## thio-LISICON Li₄GeS₄
r2SCAN results
⟨ħω_LO⟩: 33 meV

## Co(SO4)F [P-1], at 600 K
r2SCAN+U results
single-grain lattice thermal conductivity κl (a axis, 100 nm grain): 1.6 W m-1 K-1
κL along b in a single 100 nm grain: 1.6 W m-1 K-1
intragranular κ_lat along the c axis (grain size 100 nm): 1.9 W m-1 K-1